First-principles data

Q: What does HSE give for iron orthotantalate [#13]?
A: The theoretical VBM–CBM gap is 3.64 eV.

Task: estimate the vdW-DF-C09 result for NO₃Sc₄ [#221].
Answer: volume per atom 10.9 Å³/atom

Task: estimate the r²SCAN result for AsIr₂Li [#225].
Answer: resistivity ρ at 300 K 21.7 μΩ·cm

Task: estimate the HSE06 + spin-orbit coupling result for holes in the valence band of AsMgPSi [#9].
Answer: thermopower at 300 K for a doping level of 1e+18 cm⁻³ 393 μV K⁻¹, thermopower at 300 K for a doping level of 1e+19 cm⁻³ 214 μV K⁻¹, thermopower at 300 K for a doping level of 1e+20 cm⁻³ 125 μV K⁻¹ and thermopower at 300 K for a doping level of 1e+21 cm⁻³ 86 μV K⁻¹

Q: What does HSE give for O₁₆Sr₂Zr₇ [#148] (temperature: 300)?
A: The c-axis κl at T = 300 K obtained by solving the BTE at the HSE06 level is 6.40 W/m·K.

Task: estimate the r2SCAN with HSE06's shift result for a-Te₀.₄₁Se₀.₂₈Ge₀.₂₅Si₀.₀₆ (remark: a learned potential made the glass).
Answer: refractive index at 1550 nm 3.348

Q: What does r2SCAN with HSE06 band edges give for F on O's site in HfZrO4 [Cmmm] (site 4g at 0.3 0 0) (remark: further charges may be stable)?
A: The (+/0) defect level above the top of the valence band is 4.66 eV and the (+/0) defect level below the bottom of the conduction band is 0.63 eV.

Q: What does r2SCAN+U give for Cu₂Mn₃O₂₄P₆Ti [#1]?
A: The elastic tensor component C11 is 194 GPa, the elastic tensor component C12 is 80.0 GPa, the elastic tensor component C13 is 62.8 GPa, the elastic tensor component C22 is 170 GPa, the elastic tensor component C23 is 60.3 GPa and the elastic tensor component C33 is 141 GPa.

Task: estimate the optB88-vdW result for Br₂CdCl₄RbSb [#5] (remark: doubtful: it includes the strain energy of another functional's geometry).
Answer: mixing energy relative to RbCdSbCl₆ and RbCdSbBr₆ in the P312 structure -2.213 meV per atom

Task: estimate the r²SCAN result for calcium aluminum silicon nitride [#4].
Answer: one-dimensional rms displacement of Ca atoms at 298 K 0.079 Å, one-dimensional rms displacement of Al atoms at 298 K 0.058 Å, one-dimensional rms displacement of Si atoms at 298 K 0.054 Å and one-dimensional rms displacement of N atoms at 298 K 0.068 Å

Q: What does r2SCAN+rVV10 give for Rb4FeS4 [P42/nmc]?
A: The effective density of states for holes at T = 300 K is 2e+20 per cm³, the valence-band separation Ev1 − Ev2 within the VBM spin channel is 0.00 eV and the energy separation between the spin-up and spin-down valence-band maxima is 0.35 eV.

Q: What does r²SCAN give for LaAu3F12 [R-3c]?
A: The electronic part of the relative permittivity (εel) is 2.61, the ε_ion is 2.71, the refractive index n is 1.61, the birefringence is 0.127, the optical reflectivity at photon energies below Eg is 0.055 and the electronic contribution to the polarizability is 22.2 Å³ per formula unit.

Task: estimate the r²SCAN result for Ge₄Ho₄Li [#62].
Answer: Ho 5d electron count per atom (filled states) 2.1, EF-referenced center of mass of the occupied Ho 5d partial DOS -2.46 eV, Ge 4s electron count per atom (filled states) 1.3, EF-referenced center of mass of the occupied Ge 4s partial DOS -8.63 eV, Ge 4p electron count per atom (filled states) 3.1 and EF-referenced center of mass of the occupied Ge 4p partial DOS -2.46 eV

Task: estimate the r2SCAN+U result for Ca₂Mo₃O₈ [#2].
Answer: one-dimensional rms displacement of Ca atoms at 0 K 0.047 Å, one-dimensional rms displacement of Mo atoms at 0 K 0.033 Å and one-dimensional rms displacement of O atoms at 0 K 0.055 Å

Q: What does r²SCAN give for the (100) BiBrMnS₂ surface [#12] (12.5 Å slab) (remark: not the ground state)?
A: The CBM depth below vacuum is 3.85 eV.

Q: What does r²SCAN give for Ca₄MgS₅ [#71] (remark: without LO-TO splitting)?
A: The ω_max(Γ) is 328 cm^-1.